Simulation summary

PBEsol+DMFT gives NbTaCr2C4 (R-3m) (R-3m order with 20% unlike pairs) a linear specific heat coefficient γ of 42.080 mJ/(mol K²).
r2SCAN meta-GGA predicts that CuPtFe2 (I4/mmm) has a hull distance of 57 meV/atom, a cohesive energy per atom of 4.86 eV atom⁻¹, a density of states at the Fermi level of 0.57 per eV per atom, a bare electronic specific heat coefficient γ of 5.40 mJ/(mol K²), a density of 11.92 g/cm^3 and a formation energy with SOC of -0.130 eV atom⁻¹.
PBEsol+DMFT predicts that Ti4SiC2S (P-6m2) has a linear specific heat coefficient γ of 7.832 mJ/(mol K²).
r2SCAN meta-GGA predicts that InMgBa3 (Cmcm) has a hull distance of 38 meV/atom, a cohesive energy per atom of 2.31 eV atom⁻¹, a density of states at the Fermi level of 0.63 per eV per atom, a bare electronic specific heat coefficient γ of 7.50 mJ/(mol K²) and a density of 4.07 g/cm^3.
r2SCAN meta-GGA gives In5Au3Mg (C2/c) a hull distance of 0.0 meV/atom, a cohesive energy per atom of 3.03 eV atom⁻¹, a density of states at the Fermi level of 0.33 per eV per atom, a bare electronic specific heat coefficient γ of 7.02 mJ/(mol K²), a density of 9.49 g/cm^3 and a formation energy with SOC of -0.391 eV atom⁻¹.
r2SCAN meta-GGA predicts that V6MoRu5 (Cmmm) has a hull distance of 7 meV/atom, a cohesive energy per atom of 5.74 eV atom⁻¹, a density of states at the Fermi level of 0.91 per eV per atom, a bare electronic specific heat coefficient γ of 25.8 mJ/(mol K²) and a density of 9.27 g/cm^3.
r2SCAN+rVV10 predicts that a-Ge32Te21Se28S19 (remark: a learned potential made the glass) has a vibrational entropy at 300 K of 4.73 k_B per atom and a ZPVE of 29.9 meV/atom.
r2SCAN+U predicts that Ba2Fe(BO3)2 (P-1) has an entropy of lattice vibrations at 50 K of 21 J/(mol K), an entropy of lattice vibrations at 100 K of 70 J/(mol K), an entropy of lattice vibrations at 200 K of 161 J/(mol K), an entropy of lattice vibrations at 298 K of 231 J/(mol K), an entropy of lattice vibrations at 600 K of 383 J/(mol K) and an entropy of lattice vibrations at 1000 K of 512 J/(mol K).
PBEsol+DMFT predicts that HfZrTiN3 (P3m1) has a linear specific heat coefficient γ of 5.628 mJ/(mol K²).
r2SCAN meta-GGA gives Bi2IrTi6 (P-62m) a hull distance of 63 meV/atom, a cohesive energy per atom of 4.78 eV atom⁻¹, a density of states at the Fermi level of 0.41 per eV per atom, a bare electronic specific heat coefficient γ of 8.73 mJ/(mol K²), a density of 8.72 g/cm^3 and a formation energy with SOC of -0.343 eV atom⁻¹.
r2SCAN meta-GGA predicts that AuMgCa2 (P4/mmm) has a hull distance of 79 meV/atom, a cohesive energy per atom of 2.78 eV atom⁻¹, a density of states at the Fermi level of 0.67 per eV per atom, a bare electronic specific heat coefficient γ of 6.28 mJ/(mol K²), a density of 4.61 g/cm^3 and a formation energy with SOC of -0.461 eV atom⁻¹.
r2SCAN+rVV10 gives a-(GeO2)0.87(SiO2)0.13 (remark: a learned potential made the glass) a vibrational entropy at 300 K of 2.27 k_B per atom and a ZPVE of 82.5 meV/atom.
PBEsol+DMFT gives Rh2YB2C (Fmmm) a linear specific heat coefficient γ of 4.284 mJ/(mol K²).
r2SCAN meta-GGA predicts that GaPtMg2Ba (I4mm) has a hull distance of 76 meV/atom, a cohesive energy per atom of 3.37 eV atom⁻¹, a density of states at the Fermi level of 0.78 per eV per atom, a bare electronic specific heat coefficient γ of 9.15 mJ/(mol K²), a density of 6.15 g/cm^3 and a formation energy with SOC of -0.554 eV atom⁻¹.
PET-OMAD-S (machine-learned potential) gives Sc2RuNi (Fm-3m) a lowest zone-center optical phonon frequency (negative if imaginary) of 163.1 cm-1, a mean coefficient of linear thermal expansion at T = 300 K of 10.20 ppm/°C, a heat-capacity-weighted average of the mode Grüneisen parameters at 300 K of 1.573, a Cp(300 K) of 94.44 J/(mol K) and an entropy (298.15 K) of 121.64 J/(mol K).
r2SCAN meta-GGA gives SnIn2ZnO6 (R3) an entropy of lattice vibrations at 50 K of 13 J/(mol K), an entropy of lattice vibrations at 100 K of 51 J/(mol K), an entropy of lattice vibrations at 200 K of 133 J/(mol K), an entropy of lattice vibrations at 298 K of 204 J/(mol K), an entropy of lattice vibrations at 600 K of 357 J/(mol K) and an entropy of lattice vibrations at 1000 K of 479 J/(mol K).
PBEsol+DMFT gives TiGe2 (I4/mmm) a linear specific heat coefficient γ of 7.452 mJ/(mol K²).
r2SCAN meta-GGA gives Zn2Ca2Ba (Cmmm) a hull distance of 22 meV/atom, a cohesive energy per atom of 2.01 eV atom⁻¹, a density of states at the Fermi level of 0.84 per eV per atom, a bare electronic specific heat coefficient γ of 9.85 mJ/(mol K²) and a density of 3.45 g/cm^3.
PBEsol+DMFT gives Al4Fe3 (I4/mmm) a linear specific heat coefficient γ of 80.92 mJ/(mol K²).
PBEsol+DMFT gives SiCoGe (Pnma) a linear specific heat coefficient γ of 5.118 mJ/(mol K²).
r2SCAN meta-GGA gives Ni8Ir (I4/mmm) a hull distance of 10 meV/atom, a cohesive energy per atom of 4.92 eV atom⁻¹, a density of states at the Fermi level of 1.01 per eV per atom, a bare electronic specific heat coefficient γ of 21.51 mJ/(mol K²), a density of 11.06 g/cm^3 and a formation energy with SOC of 0.003 eV atom⁻¹.
r2SCAN, harmonic gives ZnZr2N (Cmcm) an upper-to-lower edge frequency ratio of the lowest phonon band gap (r2SCAN, 1 if no gap) of 1.54, a zero-point energy (r2SCAN) of 45.7 meV/atom and a r2SCAN vibrational entropy at 298 K of 108.4 J/(mol K).
PBEsol+DMFT gives Mn3CrTa2 (R-3m) a linear specific heat coefficient γ of 45.960 mJ/(mol K²).
r2SCAN meta-GGA predicts that Sn6Rh7Zr4 (Im-3m) has a hull distance of 92 meV/atom, a cohesive energy per atom of 5.42 eV atom⁻¹, a density of states at the Fermi level of 0.43 per eV per atom, a bare electronic specific heat coefficient γ of 17.2 mJ/(mol K²), a density of 9.59 g/cm^3 and a formation energy with SOC of -0.693 eV atom⁻¹.